Calculated properties

* SrYZn (space group P4/nmm): MACE-MPA-0 (machine-learned potential) unit cell volume (Z = 2) 195.6 Å³
* gallium orthotantalate (space group Pbcn): HSEsol conventional cell volume (Z = 4) 247.7 Å³
* Cl2 Cr1 F1 K1 (space group P4/mmm): r2SCAN+U cell volume V 104.9 Å³, number of formula units Z 1, volume per atom 20.98 Å³
* FeCoP (space group P-62m): r²SCAN unit cell volume (9 atoms) 96.75 Å³
* Ac2 Mg1 S4 (space group I-42d): r²SCAN conventional cell volume (Z = 4) 708.1 Å³
* C1 Pb1 Sn1 Ti1 (space group P3m1): r²SCAN cell volume V (8 atoms) 169.5 Å³
* InAlSb2 (space group R3m): SevenNet-0 (machine-learned potential) volume of the conventional unit cell (hexagonal axes) 398.7 Å³, number of formula units Z 3, volume per atom 33.23 Å³
* Au6 Pd1 (space group R-3m): r²SCAN unit cell volume (hexagonal axes, Z = 3) 361.8 Å³, volume per atom 17.23 Å³
* Ca1 Ge1 Mg1 (space group P6₃mc): PET-OMAD-S (machine-learned potential) conventional cell volume 136.1 Å³, number of formula units Z 2, volume per atom 22.69 Å³
* WC-type tantalum(IV) carbide: PET-MAD-S 1.6 (machine-learned potential) unit cell volume 23.11 Å³, number of atoms in the cell 2
* O4 Si1 Sn1 (space group P2₁/c): PET-MAD-S 1.6+D3(BJ) (machine-learned potential) conventional cell volume 116.3 Å³, number of formula units Z 2
* Al1 Nb1 Pt2 (space group P4/mmm): r2SCAN-L volume of the conventional unit cell 61.74 Å³, number of formula units Z 1